Calculated properties

Q: What does PBEsol with the coupling to phonons give for ScPd5Be2 [I4/mmm]?
A: The Sommerfeld coefficient γ is 7.00 mJ/(mol K²).

Task: estimate the PBEsol with the coupling to phonons result for hexagonal Pt2NbAl [P63/mmc].
Answer: Sommerfeld coefficient γ 10.64 mJ/(mol K²)

Q: What does PBEsol with the coupling to phonons give for hexagonal PtAg [P-6m2]?
A: The Sommerfeld coefficient γ is 2.32 mJ/(mol K²).

Task: estimate the PBEsol with the coupling to phonons result for orthorhombic YGe3 [Cmcm].
Answer: Sommerfeld coefficient γ 4.65 mJ/(mol K²)

Q: What does PBEsol with the coupling to phonons give for tetragonal ThSnPo [I4/mmm]?
A: The Sommerfeld coefficient γ is 1.76 mJ/(mol K²).

Q: What does PBEsol with the coupling to phonons give for cubic SrAgAu4 [F-43m]?
A: The Sommerfeld coefficient γ is 5.62 mJ/(mol K²).

Q: What does PBEsol with the coupling to phonons give for orthorhombic ScPtZn [Cmcm]?
A: The Sommerfeld coefficient γ is 4.25 mJ/(mol K²).

Task: estimate the PBEsol with the coupling to phonons result for tetragonal ScMgZr [P4mm].
Answer: Sommerfeld coefficient γ 11.09 mJ/(mol K²)